First-principles data

Within r2SCAN+rVV10, Y$_{5}$Bi$_{2}$Sb$_{2}$ (Cmce, No. 64) is found to have a mean atoms-in-molecules (AIM) charge on Y of 1.52 e, a mean atoms-in-molecules (AIM) charge on Bi of -1.87 e and a mean atoms-in-molecules (AIM) charge on Sb of -1.92 e.